Simulation summary

We ran r2SCAN + spin-orbit coupling on holes in Ca(OH)2 [C2/c] and found that its Seebeck coefficient S at T = 900 K and doping concentration 1e+18 cm⁻³ is 848 uV/K, its Seebeck coefficient S at T = 900 K and doping concentration 1e+19 cm⁻³ is 650 uV/K, its Seebeck coefficient S at T = 900 K and doping concentration 1e+20 cm⁻³ is 452 uV/K and its Seebeck coefficient S at T = 900 K and doping concentration 1e+21 cm⁻³ is 258 uV/K. We ran HSE06 on interstitial H in RbDyO2 [R-3m] (remark: 4f levels left out) and found that its transition level ε(-1/+1) measured from the VBM is 3.67 eV and its transition level ε(-1/+1) measured down from the CBM is 1.40 eV. We ran r²SCAN on SrPtSbO6 [P312] (temp. 600 K) and found that its median mean free path of heat carriers is 14 nm, its median speed of heat-carrying phonons is 2.3 km s⁻¹ and its median heat-carrier lifetime is 5.8 ps. When Ca4MgSe5 [R-3m] is calculated with r2SCAN+rVV10, the mean Ca on-site force constant is 86 N/m, the mean Mg on-site force constant is 51 N/m and the mean Se on-site force constant is 88 N/m. When CaCu2Se2 [P-3m1] is calculated with HISS+SOC, the wavenumber of the lowest-lying optical phonon at the Brillouin zone centre (negative if imaginary) is 60.12 cm-1. We ran r2SCAN with HSE06 band edges on a substitutional S impurity at the O site in m-zirconium(IV) oxide (4e site at (0.43, 0.17, 0.66), most favorable growth conditions for the defect) (remark: further charges may be stable) and found that its formation energy ΔEf with the Fermi level at the center of the bandgap is 2.09 eV. We ran r²SCAN on RuFe2AlC [P4/mmm] and found that its theoretical band gap is 0.00 eV. When Ni3Pt [P63/mmc] is calculated with r²SCAN, the Ni 3d orbital occupancy per atom is 8.8, the centre of gravity of the occupied Ni 3d states with respect to the Fermi energy is -2.22 eV, the Pt 5d orbital occupancy per atom is 9.1 and the centre of gravity of the occupied Pt 5d states with respect to the Fermi energy is -3.93 eV. When a trigonal germanium dioxide (10-11)/tetragonal magnesium fluoride (100) junction is calculated with r2SCAN+rVV10, the minimum distance across the interface d_min is 1.77 angstrom. When TiNbRu2 [Fm-3m] is calculated with r²SCAN, the incompressibility is 240 GPa. We ran r2SCAN+rVV10 on KAmSe4 [P4/nbm] and found that its mean K on-site force constant is 32 N/m, its mean Am on-site force constant is 105 N/m and its mean Se on-site force constant is 98 N/m. When Ca2HgNAs [P4/mmm] is calculated with r²SCAN, the wavenumber of the lowest-lying optical phonon at the Brillouin zone centre (negative if imaginary) is 11.04 cm-1. When YAgO2 [R-3m] is calculated with r²SCAN, the hydrostatic pressure coefficient of the energy gap is 19.7 meV/GPa, the theoretical bandgap volume deformation potential αV is -2.23 eV, the theoretical aV (lowest direct gap) is 1.04 eV and the bulk modulus under hydrostatic loading is 113 GPa. We ran r²SCAN on Ti5Ru4Zn [P4/mmm] and found that its λep is 0.13, its partial λ of the lowest three phonon branches relative to λ_tot is 11 %, its superconducting transition temperature is 0.00 K, its Tc^aniso is 0.00 K, its phonon-enhanced Sommerfeld coefficient is 6.0 mJ/(K² mol of formula units) and its total density of states at EF (spin up + spin down) is 0.23 per eV per atom. When Ni2Te [P4/nmm] is calculated with r2SCAN+rVV10, the volume per atom is 14.5 Å3/atom. We ran PBEsol on Ti2Ir2Rh3Pt [Fmmm] and found that its volume per atom is 14.0 Å3/atom.